Computed values

According to DFT (r2SCAN), Ru2Al9 [P21/c, No. 14] (remark: metallic, and in good metals electrons carry most of the heat) has a bulk over shear modulus of 2.08, a longitudinal sound speed of 6.34 km/s, a transverse sound speed of 3.44 km/s, a mean sound speed of 3.83 km/s, a Debye temperature of 451 K and a minimum lattice thermal conductivity of 1.1 W/(m K). At the DFT (r2SCAN) level, Ba(ClO3)2 (barium chlorate) [Fdd2, No. 43] shows a strongest Raman line of 941 cm-1, a strongest Raman line percent of area of 23, a strongest Raman line efficiency of 92 ×10⁻⁹ per cm per sr, a total Raman efficiency of 400 ×10⁻⁹ per cm per sr and a mean electronic permittivity of 2.52. According to r²SCAN0, AlGaSe2 [Cm, No. 8] has a calculated band gap of 3.01 eV. According to HSE06 + SOC, GaGeAsS [P3m1, No. 156] has a undoped conductivity over relaxation time (900 K) of 0.00093 ×10¹⁸ per Ω m s. At the DFT (r2SCAN) level, TiTe [Pnma] shows a bulk modulus of 51 GPa. At the r²SCAN, harmonic level, Sr3Ga3Ge2TaO14 [P321, No. 150] shows a lowest optical phonon at Γ (negative if imaginary) by r2SCAN of 57 cm⁻¹, a highest phonon at Γ without the LO shift by r2SCAN of 831 cm⁻¹, a lowest phonon among the waves that double the cell (negative if imaginary) by r2SCAN of 53 cm⁻¹, a most imaginary phonon (negative, or 0 if there is none) by r2SCAN of 0 cm⁻¹, a top of the phonon spectrum by r2SCAN of 836 cm⁻¹ and a mean phonon frequency by r2SCAN of 360 cm⁻¹. According to DFT (r2SCAN), 6H-perovskite Ba3LaIr2O9(021) surface (outermost layer BaO, subsurface La) has a work function of 1.96 eV. At the hybrid DFT (HSE06) level, Si→B substitution at the TaSi2(10-10)/Si(001) junction interface (1.12×10¹⁴ per cm²) (remark: a nearly equal site gives another shift; the contact is strongly strained; the reference site may not be converged; this method puts another site lower; an idealized interface; the same calculation in r2SCAN failed its lab check) shows a segregation energy (from the interior of Si) of -0.82 eV, a segregation energy (from the interior of TaSi2) of -0.74 eV and a partition energy (inside TaSi2 less inside Si) of -0.08 eV. According to PBEsol+U+D3(BJ), UCu2P2O10 [C2/m] (+3% biaxial strain in the (010) plane) has a largest spin moment on one atom of 0.607 μB. At the DFT (r2SCAN) level, LiAm(CN2)2 [P21/m, No. 11] shows a sizes of spin moments (with spin-orbit coupling, Am) of 5.42 μB and a net spin moment (with spin-orbit coupling) of 5.84 μB per formula unit. According to DFT (r2SCAN), Li2(OH)I [Pnma, No. 62] has an isochoric specific heat at 298 K of 0.571 J/(g K). According to r²SCAN+rVV10, C22H38F6MnN8O4P [P-1] has an energy above hull of 227 meV/atom, a cohesive energy of 4.47 eV/atom and a density of 1.63 g/cm³.